Simulation summary

Q: What does r²SCAN+U+rVV10 give for Rb2MnI6 [Fm-3m]?
A: The ΔE_hull is 81 meV atom⁻¹, the DOS at E_F is 0.54 per eV per atom, the unrenormalized Sommerfeld coefficient γ_0 is 11.43 mJ/(mol K²), the ρ is 4.69 g/cm3 and the spin-orbit-corrected formation energy per atom is -0.988 eV/atom.